Calculated properties

r²SCAN+rVV10 predicts that the zinc-blende BeTe (110)/tetragonal Si₃Ge (112) [diamond structure (110)] interface, fit 3 (remark: this method missed its lab check) has a valence band step from Si₃Ge to BeTe of -0.47 eV and a conduction band step from Si₃Ge to BeTe of 1.11 eV.